First-principles data

Ga6PdPt2 [#164] by r2SCAN -> Bader partial charge averaged over Pd sites -0.98 e, Bader partial charge averaged over Pt sites -1.39 e, Bader partial charge averaged over Ga sites 0.63 e
Bi4Mg4Ni5 [#160] by r2SCAN -> Bader partial charge averaged over Mg sites 1.58 e, Bader partial charge averaged over Ni sites -0.80 e, Bader partial charge averaged over Bi sites -0.57 e
Ga3Hf4Ir [#25] by r2SCAN -> Bader partial charge averaged over Hf sites 1.50 e, Bader partial charge averaged over Ir sites -2.19 e, Bader partial charge averaged over Ga sites -1.26 e
C13H16O2 [#2] by r2SCAN+rVV10 -> Bader partial charge averaged over C sites 0.14 e, Bader partial charge averaged over H sites 0.02 e, Bader partial charge averaged over O sites -1.09 e
Ac2O5PdRa [#127] by r2SCAN -> Bader partial charge averaged over Ra sites 1.59 e, Bader partial charge averaged over Pd sites 0.71 e, Bader partial charge averaged over Ac sites 2.21 e, Bader partial charge averaged over O sites -1.34 e
CaGaPdZn2 [#44] by r2SCAN -> Bader partial charge averaged over Ca sites 1.43 e, Bader partial charge averaged over Pd sites -0.85 e, Bader partial charge averaged over Zn sites -0.17 e, Bader partial charge averaged over Ga sites -0.23 e
N3Sr3V [#176] by r2SCAN -> Bader partial charge averaged over Sr sites 1.42 e, Bader partial charge averaged over V sites 1.08 e, Bader partial charge averaged over N sites -1.78 e
Te2WY6 [#189] by r2SCAN+rVV10 -> Bader partial charge averaged over Y sites 1.24 e, Bader partial charge averaged over W sites -3.88 e, Bader partial charge averaged over Te sites -1.79 e
BCu2NiS4 [#82] by r2SCAN -> Bader partial charge averaged over Cu sites 0.60 e, Bader partial charge averaged over Ni sites 0.71 e, Bader partial charge averaged over B sites 1.60 e, Bader partial charge averaged over S sites -0.88 e
Fe2La4Mg3 [#10] by r2SCAN -> Bader partial charge averaged over La sites 0.83 e, Bader partial charge averaged over Mg sites -0.13 e, Bader partial charge averaged over Fe sites -1.48 e
CsRbBeI4 [P21/m] by r2SCAN+rVV10 -> Bader partial charge averaged over Cs sites 0.84 e, Bader partial charge averaged over Rb sites 0.83 e, Bader partial charge averaged over Be sites 1.62 e, Bader partial charge averaged over I sites -0.82 e
Al2SiZr [#63] by r2SCAN -> Bader partial charge averaged over Zr sites 1.20 e, Bader partial charge averaged over Al sites 0.82 e, Bader partial charge averaged over Si sites -2.84 e